Computed values

Compound & Space group & Theory & Largest squared electromechanical coupling factor for thickness-shear vibration [%] & Maximum effective transverse piezoelectric coefficient e$_{31}$,f [C m⁻²] & Energy harvesting figure of merit in the optimum orientation [GPa] \\
\hline
AlTaO4 & Pnc2 & r2SCAN meta-GGA & 10.8 & 1.82 & 17.9 \\
SrAg$_2$SnSeS$_3$ & P1, triclinic & r2SCAN+rVV10 and r2SCAN & 2.3 & 0.35 & 1.0 \\
Ba2Sc2O5 & Ima2 & r2SCAN meta-GGA & 1.6 & 0.70 & 2.7 \\
ScAl3N4 & Cm & r2SCAN meta-GGA & 15.4 & 1.67 & 25.8 \\